compound & space group & case & method & remark & result \\
\hline
La$_2$IrZn & P2$_1$/m & - & r2SCAN & - & reflectance trough wavelength 480 nm; reflectance at the dip 43 % \\
BaCuFeF$_7$ & Cc & - & r2SCAN+U & - & EFG V$_{zz}$ (Ba) -7.39 ×10²¹ V/m²; (V$_{xx}$ − V$_{yy}$)/V$_{zz}$ at the Ba site 0.35; magnitude of the Ba quadrupole coupling constant 42.2 MHz; max. NQR freq. (Ba) 21.5 MHz; EFG V$_{zz}$ (Cu) 27.1 ×10²¹ V/m²; (V$_{xx}$ − V$_{yy}$)/V$_{zz}$ at the Cu site 0.29 \\
interface of Na$_{0.5}$Ag$_{0.5}$NbO$_3$ with BaTiO$_3$, (001) orientation, at the in-plane lattice constant of K$_{0.5}$Ag$_{0.5}$NbO$_3$ & - & - & a dielectric-dependent hybrid + SOC & - & barrier height for holes going from Na$_{0.5}$Ag$_{0.5}$NbO$_3$ to BaTiO$_3$ 0.296 eV; theoretical band gap E$_g$ of Na$_{0.5}$Ag$_{0.5}$NbO$_3$ 2.60 eV; theoretical band gap E$_g$ of BaTiO$_3$ 3.20 eV \\
molybdenum digermanide & P6$_2$22 & - & r2SCAN & - & equilibrium crystal shape (ECS) elongation 1.05; flatness of the equilibrium crystal shape 1; proportion of the equilibrium particle surface occupied by the dominant facet type 47 %; ⟨γ⟩_Wulff 1.313 J m⁻²; formation energy of a 5 nm nanoparticle 0.103 eV atom⁻¹; Wulff shape sphericity Ψ 0.96 \\
copper(II) orthovanadate & P2$_1$/c & - & r2SCAN & - & electron effective mass in a direction tilted 11 degrees from the c axis 9.9 m0; electron effective mass m$_e$* along the b direction 11 m0; effective electron mass at 11° to the a* axis 44 m0 \\
Sr$_2$YAgCu$_2$O$_7$ & Ima2 & - & HSE06 & - & largest absolute integrated magnetization in any Cu atomic sphere 0.65 μB; largest absolute integrated magnetization in any O atomic sphere 0.16 μB \\
YNb2Co9 & R-3m & - & r2SCAN & - & smallest cobalt–cobalt separation d$_{min}$ 2.38 Å; nearest-neighbour bond length d(Nb–Co) 2.79 Å; nearest-neighbour bond length d(Y–Co) 2.79 Å \\
Mo$_3$B$_2$ & P4/mbm & As$_{Mo}$ center (6-fold site), 1 in 18 & HSE06 & - & density of states N(E) averaged over approximately E$_F$ ± 0.4 eV 0.387 states/eV per atom \\
Ag2ZnSiTe4 & I-42m & - & r2SCAN+rVV10 & - & splitting of the top two valence bands 0.00 eV \\
tetragonal scheelite lutetium orthoniobate & - & +2.4% biaxial strain in the (001) plane, other dimensions held & HSE06 & - & average nearest-neighbor distance 1.953 Å; minimum distance from Nb to its nearest neighbors 1.871 Å; maximum first-shell bond length around niobium 1.871 Å \\
C$_{18}$H$_{14}$Cl$_2$N$_2$Zn & P$\bar{1}$ & - & r2SCAN+rVV10 & - & convex hull distance ΔE$_{hull}$ 175 meV/atom; cohesive energy 5.13 eV atom⁻¹; mass density 1.68 g cm⁻³ \\
Bi$_2$WTe$_5$ & P$\bar{1}$ & - & r2SCAN+rVV10 & - & average volume per atom 32.3 A^3/atom \\
Sr2HoNbO6 & P21/c & - & r2SCAN & 4f levels left out & convex hull distance ΔE$_{hull}$ 0.0 meV/atom; mass density 6.28 g cm⁻³ \\
CoAsP & P2$_1$/c & - & r2SCAN shifted to the HSE06 gap & - & refractive index extrapolated to infinite wavelength 4.72; electronic dielectric constant 22.3; RI at 589 nm 4.96; optical birefringence (λ → ∞) 0.182; birefringence Δn at 589 nm 0.307; photon energy at which the direct absorption coefficient reaches 1 μm⁻¹ 1.11 eV \\
Lu$_3$Rh$_9$Sn$_3$Si$_2$ & P$\bar{6}$2m & - & r2SCAN & - & unscreened Drude plasma energy 2.54 eV; lowest bare plasma energy over all polarisations 1.53 eV; ħω of the lowest plasmon 18.40 eV; fraction of incident sunlight absorbed by an opaque specimen 44 %; luminous transmittance of a 10 nm thick film 25 %; energy width ΔE of the hyperbolic window 0.00 eV \\
NaCuCl$_4$ & P2$_1$/c & - & r2SCAN+rVV10 & - & theoretical band gap 0.83 eV \\